DFT results

BaRhZnGa in #160 by DFT-r2SCAN -> field gradient Vzz (Zn) 9.44 ×10²¹ V/m², field gradient's asymmetry (Zn) 0.00, quadrupole coupling size (Zn) 27.9 MHz, highest NQR line (Zn) 8.36 MHz, field gradient Vzz (Ga) 13.3 ×10²¹ V/m², field gradient's asymmetry (Ga) 0.00
RaPtPoO₆ in #149 by DFT-r2SCAN -> field gradient Vzz (Ra) -38.3 ×10²¹ V/m², field gradient's asymmetry (Ra) 0.00, field gradient Vzz (Po) 19.7 ×10²¹ V/m², field gradient's asymmetry (Po) 0.00, field gradient Vzz (O) -13.3 ×10²¹ V/m², field gradient's asymmetry (O) 0.59
SrAgP in #194 by DFT-r2SCAN -> field gradient Vzz (Sr) -0.62 ×10²¹ V/m², field gradient's asymmetry (Sr) 0.00, quadrupole coupling size (Sr) 4.61 MHz, highest NQR line (Sr) 0.768 MHz, field gradient Vzz (Ag) 22.5 ×10²¹ V/m², field gradient's asymmetry (Ag) 0.00
Sr(N₃)F in #11 by DFT-r2SCAN -> field gradient Vzz (Sr) 6.90 ×10²¹ V/m², field gradient's asymmetry (Sr) 0.42, quadrupole coupling size (Sr) 50.9 MHz, highest NQR line (Sr) 8.37 MHz, field gradient Vzz (F) -0.70 ×10²¹ V/m², field gradient's asymmetry (F) 0.13
K₂Cu₃MgF₁₂ in #166 by DFT-r2SCAN -> field gradient Vzz (K) -0.11 ×10²¹ V/m², field gradient's asymmetry (K) 0.90, quadrupole coupling size (K) 0.155 MHz, highest NQR line (K) 0.087 MHz, field gradient Vzz (Cu) -9.23 ×10²¹ V/m², field gradient's asymmetry (Cu) 0.20
KPdPuS₃ in #63 by DFT-r2SCAN -> field gradient Vzz (K) 0.73 ×10²¹ V/m², field gradient's asymmetry (K) 0.36, quadrupole coupling size (K) 1.06 MHz, highest NQR line (K) 0.541 MHz
Sc(SO₄)Cl in #129 by DFT-r2SCAN -> field gradient Vzz (Sc) 4.65 ×10²¹ V/m², field gradient's asymmetry (Sc) 0.00, quadrupole coupling size (Sc) 24.8 MHz, highest NQR line (Sc) 5.31 MHz, field gradient Vzz (S) 1.26 ×10²¹ V/m², field gradient's asymmetry (S) 0.00
Y₃Ag₂Al₇ in #166 by DFT-r2SCAN -> field gradient Vzz (Ag) -2.85 ×10²¹ V/m², field gradient's asymmetry (Ag) 0.00